Hf2InC (R-3m) | r²SCAN | elastic constant (C11) 292 GPa | elastic constant (C12) 64.3 GPa | elastic constant (C13) 64.1 GPa | elastic constant (C33) 261 GPa | elastic constant (C44) 79.0 GPa | elastic constant (C14) 24.9 GPa
Ta4V9 (R-3m) | r²SCAN | elastic constant (C11) 270 GPa | elastic constant (C12) 167 GPa | elastic constant (C13) 155 GPa | elastic constant (C33) 268 GPa | elastic constant (C44) 45.2 GPa | elastic constant (C14) -1.3 GPa